First-principles data

With DFT-r2SCAN, we obtain for N3WY in P21/m, monoclinic a strongest infrared line wavenumber of 582 cm-1, an integrated intensity of the strongest infrared absorption band of 2609 km/mol, a total IR intensity of 10284 km/mol and a highest infrared-active longitudinal optical mode frequency of 964 cm-1.